{"formula": "tetragonal TaSiTe", "sg": "P4/nmm, No. 129", "xc": "r2SCAN+rVV10", "net magnetic moment μ [μB/atom]": 0.00}
{"formula": "GdPtSi2", "sg": "Cmcm", "xc": "DFT-r2SCAN", "net magnetic moment μ [μB/atom]": 0.00}